Calculated properties

| formula | symmetry | functional | result |
|---|---|---|---|
| orthorhombic Mo2IrAg2Pt3 | Pmm2, #25 | HSE06 hybrid DFT | unit cell volume 122.4 Å³; number of atoms in the cell 8 |
| L12 Pt3In | Pm-3m, #221 | DFT-LDA | unit cell volume (4 atoms) 62.71 Å³ |